cubic WV₂Ru (Fm3̄m) was studied in PET-OMAD-S (machine-learned potential), where its longitudinal speed of sound in a polycrystal equals 5.866 km/s, its transverse speed of sound in a polycrystal equals 3.171 km/s and its elastic Debye temperature equals 441.2 K.